First-principles data

Crystal & Functional & Remark & Result \\
\hline
Pd (001)/ScN (001) interface & r2SCAN+rVV10 & this method failed its lab check & work of separation 1.97 J/m²; work of adhesion (at most twice the metal's surface energy) 1.97 J/m²; contact angle 93 degrees \\
Mg$_3$Sb$_2$ (10-11) on a RuAl$_2$ (001) substrate & r2SCAN+rVV10 & - & work of separation 1.45 J/m²; shortest distance across 2.71 Å; interface dipole -1.49 eV \\
K (110)/baddeleyite-structured ZrO$_2$ (001) interface & r2SCAN+rVV10 & this method failed a lab check: a work of adhesion's change between two substrates & work of separation 0.61 J/m²; work of adhesion (at most twice the metal's surface energy) 0.26 J/m²; contact angle 0 degrees \\
SrV$_2$O$_6$ (100) on a HfS$_2$ (0001) substrate & r2SCAN+rVV10 & - & work of separation 0.06 J/m²; shortest distance across 2.25 Å; interface dipole -0.18 eV \\
Ru (10-10) on a Sr$_3$Sn$_2$O$_7$ (100) substrate & r2SCAN+rVV10 & this method failed a lab check: work of separation & work of separation 1.72 J/m² \\
CoAl (111) on a MgAl$_2$Se$_4$ (0001) substrate & r2SCAN+rVV10 & this method failed a lab check: work of separation & work of separation 1.18 J/m² \\
In (101) on a Ca$_3$SiO (110) substrate & r2SCAN+rVV10 & this method failed a lab check: work of separation & work of separation 1.24 J/m² \\
I-42d CuAlTe2(110) on R-3m Sb2Te3(0001) & r2SCAN+rVV10 & - & work of separation 0.18 J/m²; shortest distance across 2.90 Å; interface dipole 0.45 eV \\
Mo$_2$N (001) on a TiO$_2$ (100) (P4$_2$/mnm) substrate & r2SCAN+rVV10 & this method failed a lab check: work of separation & work of separation 1.82 J/m² \\
Ti$_5$Te$_4$ (110) on a hexagonal BN (0001) substrate, fit 2 & r2SCAN+rVV10 & this method failed a lab check: work of separation & work of separation 0.317 J/m² \\
monoclinic MoO$_2$ (100) on a Ba$_2$MgWO$_6$ (111) substrate & r2SCAN+rVV10 & this method failed a lab check: work of separation & work of separation 1.17 J/m² \\
Pr$_2$O$_2$S (0001) on a MgO (100) substrate & r2SCAN+rVV10 & - & work of separation 0.714 J/m²; shortest distance across 2.15 Å; interface dipole 0.134 eV \\
Ti$_5$Se$_4$ (110) on a MgSe (100) substrate & r2SCAN+rVV10 & this method failed a lab check: work of separation & work of separation 0.458 J/m² \\
CuAlSe$_2$ (110) on a TlCl (110) substrate, fit 2 & r2SCAN+rVV10 & - & work of separation 0.512 J/m²; shortest distance across 2.20 Å; interface dipole 1.17 eV \\
Fm-3m TiC(100) on P42/ncm AuI(001) & r2SCAN+rVV10 & this method failed a lab check: work of separation & work of separation 0.391 J/m² \\
TiGa$_3$ (101) on a TaO$_2$ (100) substrate & r2SCAN+rVV10 & - & work of separation 1.87 J/m²; shortest distance across 2.02 Å; contact potential -0.233 eV \\
CdCN$_2$ (01-12) on a LuNiSb (110) substrate & r2SCAN+rVV10 & - & work of separation 1.47 J/m²; shortest distance across 2.10 Å; interface dipole 0.0746 eV \\
P-6m2 MoP(0001) on Pm-3m VRh3(111) & r2SCAN+rVV10 & - & work of separation 5.39 J/m²; shortest distance across 2.47 Å; contact potential -0.86 eV \\
La$_2$SiO$_5$ (010) on a MgSe$_2$ (100) substrate & r2SCAN+rVV10 & - & work of separation 0.70 J/m²; shortest distance across 1.95 Å; interface dipole -0.98 eV \\
Pt$_2$Si (112) on an YB$_2$ (11-20) substrate & r2SCAN+rVV10 & - & work of separation 3.58 J/m²; shortest distance across 2.17 Å; contact potential 2.31 eV \\
Pb$_2$ZrTiO$_6$ (110) [perovskite (100)] on a BaSnO$_3$ (100) substrate & r2SCAN+rVV10 & - & work of separation 2.67 J/m²; shortest distance across 1.97 Å; interface dipole 1.82 eV \\
Si$_3$Ge (210) [diamond structure (310)] on an AgAlSe$_2$ (110) substrate & r2SCAN+rVV10 & - & work of separation 1.30 J/m²; shortest distance across 2.33 Å; interface dipole -0.0784 eV \\
TaAs$_2$ (20-1) on a Sc$_2$O$_2$S (0001) substrate & r2SCAN+rVV10 & this method failed a lab check: work of separation & work of separation 0.56 J/m² \\
AgGaS$_2$ (101) on an AgAlS$_2$ (101) substrate & r2SCAN+rVV10 & - & work of separation 1.35 J/m²; shortest distance across 2.25 Å; interface dipole -0.40 eV \\